Task: estimate the HSE06 result for platinum substitution for titanium at the Ti$_5$Si$_3$(10-11)/Si(001) interface (at a coverage of 1.69 × 10¹⁴ atoms cm⁻²) (remark: another sort of site lies lower; a nearly equal site gives another shift; the contact is strongly strained; an idealized interface; the same calculation in r2SCAN failed its lab check).
Answer: segregation energy from bulk Ti$_5$Si$_3$ -0.19 eV

Q: What does r2SCAN give for As on the shared Ge/Si sublattice at the interface of NiSi$_{0.5}$Ge$_{0.5}$(10-1) with Si$_{0.5}$Ge$_{0.5}$(111) (at a coverage of 1.88 × 10¹⁴ atoms cm⁻²) (remark: an idealized interface; this method failed its lab check)?
A: The segregation energy from bulk Si$_{0.5}$Ge$_{0.5}$ is -1.11 eV, the segregation energy from bulk NiSi$_{0.5}$Ge$_{0.5}$ is -0.63 eV, the energy of partitioning from Si$_{0.5}$Ge$_{0.5}$ into NiSi$_{0.5}$Ge$_{0.5}$ is -0.48 eV and the Δφ$_{Bn}$, doped minus clean interface is 0.04 eV.

Task: estimate the r2SCAN result for chlorine interstitial at the MoSi$_2$(001)/Si(110) interface (at a coverage of 0.8 × 10¹⁴ atoms cm⁻²) (remark: another sort of site lies lower; the contact is strongly strained; an idealized interface; this method failed its lab check).
Answer: dopant segregation energy (interface minus Si bulk) -2.13 eV and segregation energy from bulk MoSi$_2$ -6.39 eV

Task: estimate the r2SCAN result for platinum substitution for scandium at the ScSi(010)/Si(001) interface (at a coverage of 1.69 × 10¹⁴ atoms cm⁻²) (remark: another sort of site lies lower; an idealized interface; this method failed its lab check).
Answer: segregation energy from bulk ScSi -0.81 eV

Q: What does HSE06 give for Ni as an interstitial at the interface of SiO2 on Si(001), rough model (1.69×10¹⁴ per cm²) (remark: an idealized interface; this method failed its lab check)?
A: The dopant segregation energy (interface minus Si bulk) is -0.05 eV and the electron potential energy step due to the dopant, SiO$_2$ side minus Si side is 0.02 eV.

Q: What does HSE06 give for P_Ge substitutional impurity at the NiGe(212)∥Ge(001) interface (at a coverage of 1.55 × 10¹⁴ atoms cm⁻²) (remark: the contact is strongly strained; the reference site may not be converged; an idealized interface; the same calculation in r2SCAN failed its lab check)?
A: The dopant segregation energy (interface minus Ge bulk) is -1.16 eV, the segregation energy from bulk NiGe is -0.23 eV and the site energy inside NiGe with respect to that inside Ge is -0.94 eV.

Q: What does r2SCAN give for substitutional S on the Ge site at the GaAs/Ge(110) interface (at a coverage of 1.46 × 10¹⁴ atoms cm⁻²) (remark: another sort of site lies lower)?
A: The dopant segregation energy (interface minus Ge bulk) is -0.49 eV and the change in the band discontinuities (GaAs minus germanium) is 0.40 eV.

Q: What does HSE06 give for Al substituting for Si at the CoSi$_2$(110)/Si(110) interface (at a coverage of 1.59 × 10¹⁴ atoms cm⁻²) (remark: the contact is strongly strained; the reference site may not be converged; an idealized interface; the same calculation in r2SCAN failed its lab check)?
A: The dopant segregation energy (interface minus Si bulk) is -1.36 eV, the segregation energy from bulk CoSi$_2$ is -0.32 eV and the site energy inside CoSi$_2$ with respect to that inside Si is -1.04 eV.

Q: What does HSE06 give for Mn in place of Al, Ga or In at the interface of In0.5Al0.5As on In0.5Ga0.5As(001) (1.44×10¹⁴ per cm²)?
A: The segregation energy from bulk In$_{0.5}$Ga$_{0.5}$As is 0.02 eV, the segregation energy from bulk In$_{0.5}$Al$_{0.5}$As is -0.07 eV and the energy of partitioning from In$_{0.5}$Ga$_{0.5}$As into In$_{0.5}$Al$_{0.5}$As is 0.09 eV.

Task: estimate the r2SCAN result for Sb in place of Ge or Si at the interface of Ge on Si(111) (1.95×10¹⁴ per cm²).
Answer: dopant segregation energy (interface minus Si bulk) 0.03 eV, dopant segregation energy (interface minus Ge bulk) -0.24 eV and impurity energy in bulk germanium relative to bulk silicon 0.27 eV

Q: What does r2SCAN give for F in an interfacial interstitial site of the GaAs/Ge(001) heterostructure (at a coverage of 1.55 × 10¹⁴ atoms cm⁻²)?
A: The dopant segregation energy (interface minus Ge bulk) is -0.53 eV, the segregation energy from bulk GaAs is -0.27 eV and the site energy inside GaAs with respect to that inside Ge is -0.26 eV.

Q: What does r2SCAN give for Ga in place of Si at the interface of CoSi2(001) on Si(001), sevenfold (1.69×10¹⁴ per cm²) (remark: another sort of site lies lower; a nearly equal site gives another shift; the contact is strongly strained; an idealized interface; this method failed its lab check)?
A: The dopant segregation energy (interface minus Si bulk) is -0.52 eV, the segregation energy from bulk CoSi$_2$ is -0.41 eV and the site energy inside CoSi$_2$ with respect to that inside Si is -0.11 eV.

Q: What does HSE06 give for Te substituting for As or P at the In$_{0.5}$Ga$_{0.5}$As/InP(001) interface (at a coverage of 1.43 × 10¹⁴ atoms cm⁻²)?
A: The segregation energy from bulk InP is -0.12 eV, the segregation energy from bulk In$_{0.5}$Ga$_{0.5}$As is 0.06 eV and the energy of partitioning from InP into In$_{0.5}$Ga$_{0.5}$As is -0.18 eV.

Task: estimate the r2SCAN result for As substituting for Si at the TiN(111)/Si(111) interface (at a coverage of 0.65 × 10¹⁴ atoms cm⁻²) (remark: the reference site may not be converged; an idealized interface; this method failed its lab check).
Answer: dopant segregation energy (interface minus Si bulk) -0.53 eV